DFT results

When monoclinic Ag$_{2}$IrO$_{5}$ in C2/c, monoclinic is calculated with r2SCAN, the Ag 4d partial density of states at the Fermi level per eV per Ag atom is 0.24, the Ir 5d partial density of states at the Fermi level per eV per Ir atom is 0.97 and the O 2p partial density of states at the Fermi level per eV per O atom is 0.32.
We ran r2SCAN on Zr2V3Ge4 in Pnma and found that its Zr 4d partial density of states at the Fermi level per eV per Zr atom is 0.38, its V 3d partial density of states at the Fermi level per eV per V atom is 0.79, its Ge 4s partial density of states at the Fermi level per eV per Ge atom is 0.005 and its Ge 4p partial density of states at the Fermi level per eV per Ge atom is 0.078.
When tetragonal MgTiNi$_{14}$ in P4/mmm, tetragonal is calculated with r2SCAN, the Ti 3d partial density of states at the Fermi level per eV per Ti atom is 0.50 and the Ni 3d partial density of states at the Fermi level per eV per Ni atom is 1.02.
We ran r2SCAN on hexagonal Mn$_{2}$Au$_{3}$Al$_{3}$ in P6$_{3}$/mcm, hexagonal and found that its Mn 3d partial density of states at the Fermi level per eV per Mn atom is 0.29, its Au 5d partial density of states at the Fermi level per eV per Au atom is 0.051 and its Al 3p partial density of states at the Fermi level per eV per Al atom is 0.29.